First-principles data

Calculations on PdBaSeO6 in #149 with DFT (r2SCAN) yield a field gradient Vzz (Ba) of -20.3 ×10²¹ V/m², a field gradient's asymmetry (Ba) of 0.00, a quadrupole coupling size (Ba) of 116 MHz, a highest NQR line (Ba) of 57.8 MHz, a field gradient Vzz (Se) of 2.62 ×10²¹ V/m² and a field gradient's asymmetry (Se) of 0.00. With DFT (r2SCAN), we obtain for Cu2AgAu8 in Cmmm a field gradient Vzz (Cu) of -0.87 ×10²¹ V/m², a field gradient's asymmetry (Cu) of 0.36, a quadrupole coupling size (Cu) of 4.65 MHz and a highest NQR line (Cu) of 2.38 MHz. With DFT (r2SCAN), we obtain for RhLi in #187 a field gradient Vzz (Li) of -0.25 ×10²¹ V/m², a field gradient's asymmetry (Li) of 0.00, a quadrupole coupling size (Li) of 0.244 MHz and a highest NQR line (Li) of 0.122 MHz. With r2SCAN+U, we obtain for FeMnMg6O8 in #123 a field gradient Vzz (Mn) of 1.22 ×10²¹ V/m², a field gradient's asymmetry (Mn) of 0.00, a quadrupole coupling size (Mn) of 9.75 MHz, a highest NQR line (Mn) of 2.92 MHz, a field gradient Vzz (Fe) of 17.9 ×10²¹ V/m² and a field gradient's asymmetry (Fe) of 0.00. With DFT (r2SCAN), we obtain for Ga2IrCa8 in #12 a field gradient Vzz (Ga) of -5.08 ×10²¹ V/m², a field gradient's asymmetry (Ga) of 0.72, a quadrupole coupling size (Ga) of 21.0 MHz and a highest NQR line (Ga) of 11.4 MHz. With DFT (r2SCAN), we obtain for SnP4O12 in #15 a field gradient Vzz (Sn) of -7.65 ×10²¹ V/m² and a field gradient's asymmetry (Sn) of 0.06. With DFT (r2SCAN), we obtain for CuTb3SiSe7 in #173 a field gradient Vzz (Cu) of 7.97 ×10²¹ V/m², a field gradient's asymmetry (Cu) of 0.00, a quadrupole coupling size (Cu) of 42.4 MHz, a highest NQR line (Cu) of 21.2 MHz, a field gradient Vzz (Si) of -0.72 ×10²¹ V/m² and a field gradient's asymmetry (Si) of 0.00. Calculations on AlCo4 in #87 with DFT (r2SCAN) yield a field gradient Vzz (Co) of 1.74 ×10²¹ V/m², a field gradient's asymmetry (Co) of 0.95, a quadrupole coupling size (Co) of 17.6 MHz, a highest NQR line (Co) of 3.41 MHz and a field gradient Vzz (Al) of -0.02 ×10²¹ V/m².